Computed values

[DFT (r2SCAN)] CaY2Si3O10 [P-1]: 4d orbital population per Y atom (occupied states) = 1.1, occupied Y 4d band centre relative to the VBM = -2.76 eV, 3p orbital population per Si atom (occupied states) = 0.9, occupied Si 3p band centre relative to the VBM = -3.95 eV, 2p orbital population per O atom (occupied states) = 5.1, occupied O 2p band centre relative to the VBM = -2.27 eV
[HSE06 + SOC] cubic Ga₇InSb₈ [#216], electrons: peak τ-scaled power factor σS²/τ at 300 K = 9.0 ×10¹⁰ W/(m K² s), peak τ-scaled power factor σS²/τ at 600 K = 29 ×10¹⁰ W/(m K² s), peak τ-scaled power factor σS²/τ at 900 K = 52 ×10¹⁰ W/(m K² s)
[r2SCAN + SOC] cubic IrBiS [#198], holes (remark: The undoped crystal's own electrons and holes change the coefficient by 10 μV/K or more up to 10¹⁹ per cm³ at 900 K, and the second set's often at heavier doping and lower temperature too. Those values hang on the gap, and on giving electrons and holes the same relaxation time. r2SCAN usually makes a gap too narrow. HSE06 gives these bands a gap of 1.20 eV): peak τ-scaled power factor σS²/τ at 300 K = 16 ×10¹⁰ W/(m K² s), peak τ-scaled power factor σS²/τ at 600 K = 37 ×10¹⁰ W/(m K² s), peak τ-scaled power factor σS²/τ at 900 K = 50 ×10¹⁰ W/(m K² s)
[hybrid DFT (HSE06)] cubic GaIr₂Sc [#225]: cell volume per atom = 15.0 A^3/atom
[DFT (r2SCAN)] LiInNb3Cl9 [P-1]: average Bader volume of Li = 3.8 Å^3, average Bader volume of In = 30.8 Å^3, average Bader volume of Nb = 13.8 Å^3, average Bader volume of Cl = 27.9 Å^3
[DFT (r2SCAN)] Sr₂Sb₂O₇ weberite: volumetric mass density = 5.86 g/cm^3, signed distance to the hull of all other phases (positive above) = -51 meV/atom, energy of cohesion = 4.90 eV atom⁻¹
[DFT (PBEsol)] InGa2Al3P6 [P3m1] (remark: doubtful): direction-averaged optical dielectric constant = 9.466, orientation-averaged phonon thermal conductivity at 300 K = 30.29 W m⁻¹ K⁻¹, in-plane (⊥ c) lattice thermal conductivity at 300 K = 36.69 W m⁻¹ K⁻¹, c-axis lattice thermal conductivity at 300 K = 17.49 W m⁻¹ K⁻¹, average κ_L at 300 K (isotopically pure) = 30.67 W m⁻¹ K⁻¹, directionally averaged long-wavelength refractive index = 3.077
[DFT (r2SCAN)] orthorhombic Ga₂BaO₄ [#36]: wavenumber shift per unit pressure of the highest-lying mode = 2.5 cm-1/GPa, Grüneisen constant of the highest-frequency vibration = 0.24, γ_min for phonon modes with ω ≥ 50 cm-1 = -0.14, elastic bulk modulus = 77 GPa